First-principles data

Compound & Symmetry & Case & Method & log10 of the F tracer diffusivity (or its upper bound) at 800 K in the defect-free crystal from universal MLIP molecular dynamics [cm²/s] & log10 of the F-ion conductivity (or its upper bound) at 800 K in the defect-free crystal from MD with a universal machine-learning potential [S/cm] & Activation energy of fluorine self-diffusion in the pristine crystal from universal-potential molecular dynamics [eV] \\
\hline
Pb$_3$CdF$_8$ & Pm$\bar{3}$m, cubic & element: F, temperature: 800, vacancies: 0 & PET-MAD, by classical dynamics & -4.92 & 0.28 & 0.28 \\